Simulation summary

A15 AuNb3, -3% biaxial strain in the (111) plane
functional: PBEsol+DMFT
electronic specific-heat coefficient γ: 14.460 mJ/(mol K²)
experiment: unstrained AuNb3 (A15, Pm-3n): Sommerfeld coefficient 22.84 mJ/(mol K²)

Hf4Ni4BiSb3 [Amm2]
functional: PBEsol+DMFT
electronic specific-heat coefficient γ: 15.28 mJ/(mol K²)